DFT results

We ran SevenNet-l3i5 (machine-learned potential) on SrZn4Pd (P-6m2) and found that its transverse speed of sound in a polycrystal is 1.689 km/s and its elastic Debye temperature is 211.9 K.
When Rb2Al2Se3S (Pm) is calculated with r²SCAN, the theoretical smallest direct gap is 3.432 eV.